{"compound": "Pb₄GeTeS₄ (101̄4) surface", "space_group": "R3m", "method": "r²SCAN+rVV10", "surface energy [J m⁻²]": 0.44}
{"compound": "UAu4Ge2", "space_group": "Cmmm", "method": "r²SCAN", "theoretical density [g/cm^3]": 14.29, "formation energy ΔEcp relative to the most competing phases [meV/atom]": 50, "atomization energy per atom [eV atom⁻¹]": 4.06, "N(EF) [per eV per atom]": 0.33}